Calculated properties

| crystal | symmetry | method | average distance from V to its 8 nearest neighbors [Å] |
|---|---|---|---|
| VCr₂Co₆Al₃ | Immm | r2SCAN | 2.436 |